- H5 O10 P3 in P1: PET-MAD, harmonic (on a structure that the potential relaxed and DFT didn't) lowest optical phonon at Γ (negative if imaginary) by a learned potential 72 cm⁻¹, highest phonon at Γ without the LO shift by a learned potential 3312 cm⁻¹, lowest phonon among the waves that double the cell (negative if imaginary) by a learned potential 32 cm⁻¹, top of the phonon spectrum by a learned potential 3333 cm⁻¹